AlGaScN3 (I4mm) was studied in PET-MAD-S 1.6+D3(BJ) (machine-learned potential), where its cell volume (12 atoms) equals 115.4 Å³.
Within SevenNet-0 (machine-learned potential), Al2OsB2 (P4/mbm) is found to have a cell volume V of 104.1 Å³ and a number of formula units Z of 2.
Within hybrid DFT (HSE06), Ag2CuO2 (Immm) is found to have a volume of the conventional unit cell (Z = 2) of 136.3 Å³.
CdK2GeO4 (I-4) was studied in DFT (r2SCAN), where its cell volume V (16 atoms) equals 265.1 Å³.